crystal, symmetry, method, result
HfZr2N, C222_1, r2SCAN meta-GGA, volume of the conventional unit cell (Z = 4) 288.2 Å³; volume per atom 18.01 Å³
Ta7Nb2InS2, P4/mmm, r2SCAN meta-GGA, unit-cell volume 225.8 Å³; number of atoms in the cell 12
MgGa4As4Se, R3m, PET-OMAD-S+D3(BJ) (machine-learned potential), "volume of the unit cell (hexagonal axes, Z = 3) 679.6 Å³; volume per atom 22.65 Å³"
KBaFe2O4, I-4, r2SCAN meta-GGA, volume of the unit cell (16 atoms) 242.9 Å³; volume per atom 15.18 Å³
BaPCl, Cc, r2SCAN meta-GGA, volume of the unit cell (12 atoms) 374.1 Å³
Ca2CuIn, Pmmn, r2SCAN meta-GGA, unit cell volume 218.5 Å³; number of formula units Z 2
MgHf2Ir, Fm-3m, optB88-vdW, volume of the unit cell 299.9 Å³; number of atoms in the cell 16; volume per atom 18.74 Å³
BaZn(CO3)2, R-3, r²SCAN+rVV10, "unit cell volume (hexagonal axes, Z = 3) 365.1 Å³"
K3ScNb2O8, P-3m1, r2SCAN meta-GGA, cell volume 228.3 Å³; number of formula units Z 1
C2N4O4S3, C2/c, PET-OMAD-S+D3(BJ) (machine-learned potential), unit cell volume 759.6 Å³; number of atoms in the cell 52
zinc-blende BeS, F-43m, rSCAN, conventional cell volume (Z = 4) 114.7 Å³; volume per atom 14.34 Å³
Y3NiAg2, P4/mmm, DFT (PBEsol), cell volume V (Z = 1) 128.4 Å³
Pd3AuSn2, P-3m1, r2SCAN meta-GGA, unit cell volume (6 atoms) 104.0 Å³; volume per atom 17.33 Å³
Pt2TiGa, P6_3/mmc, r2SCAN meta-GGA, unit cell volume 128.0 Å³; number of formula units Z 2
Cu2CdGeS2Se2, Fmm2, PET-MAD-S 1.6 (machine-learned potential), unit cell volume (32 atoms) 684.9 Å³
PrPt, Pnma, rVV10, volume of the unit cell 204.3 Å³; number of formula units Z 4
ScTe, P6_3/mmc, r2SCAN meta-GGA, conventional cell volume (8 atoms) 203.1 Å³
Mg3HgSn2Se8, C2/m, r²SCAN+rVV10, volume of the conventional unit cell 673.7 Å³; number of atoms in the cell 28
Co2AgCu, I4/mmm, DFT (PBEsol), unit cell volume (Z = 2) 98.43 Å³
SiC, P3m1, GFN1-xTB (tight binding), volume of the conventional unit cell (Z = 4) 91.87 Å³
WMo3N2, C2/m, r2SCAN meta-GGA, unit cell volume 291.5 Å³; number of formula units Z 4
rutile IrO2, -, SevenNet-0 (machine-learned potential), unit cell volume (Z = 2) 65.97 Å³
AgAl, P2/m, N12, cell volume V 99.27 Å³; number of atoms in the cell 6
Ba2Rh2Zn, R-3m, mBEEF, conventional cell volume (hexagonal axes) 502.8 Å³; number of atoms in the cell 15